Computed values

Crystal	Space group	System	Functional	Remark	Formation energy with Fermi level in mid gap [eV]
AlGaP2	#160	Cr incorporated on the Ga sublattice, at the chemical potential limit most favorable to the defect	r²SCAN with HSE06 band edges	-	1.63
AlIrMgTi	#216	H in an interstitial position, at the chemical potential limit most favorable to the defect	r²SCAN with HSE06 band edges	-	1.65
Ag2La2O2SeTe	#99	F incorporated on the Se sublattice, at the chemical potential limit most favorable to the defect	r²SCAN with HSE06 band edges	-	2.19
F13Hf2Na5	#12	Mg incorporated on the Na sublattice, 4i site, fractional coordinates 0.16, 0, 0.43, growth regime where this defect forms most readily	r²SCAN with HSE06 band edges	further charges may be stable	-1.52
Nb2S9	#2	Br incorporated on the S sublattice, 2i site, fractional coordinates 0.4, 0.09, 0.21, growth regime where this defect forms most readily	r²SCAN+rVV10 with HSE06 band edges	-	0.68
Cd4Se3Te	#215	In incorporated on the Cd sublattice, at the chemical potential limit most favorable to the defect	r²SCAN+rVV10 with HSE06 band edges	further charges may be stable	-0.38
zinc-blende CdSe	F-43m	Ag on Cd's site, in the growth that favours it most	r²SCAN+rVV10 with HSE06 band edges	further charges may be stable	0.68
CaSiN2	Pbca	P on Si's site, site 8c at 0.23 0.52 0.81, in the growth that favours it most	r²SCAN with HSE06 band edges	further charges may be stable	0.37
As2BaO8Zn2	#14	K incorporated on the Ba sublattice, at the chemical potential limit most favorable to the defect	r²SCAN with HSE06 band edges	-	0.50
chalcopyrite As2GeZn	#122	Al incorporated on the Ge sublattice, at the chemical potential limit most favorable to the defect	r²SCAN with HSE06 band edges	-	-0.10
C20H10F2N2O2	#2	Cl incorporated on the F sublattice, reservoirs: phases into which the host would decompose	r²SCAN+rVV10 with HSE06 band edges	-	0.25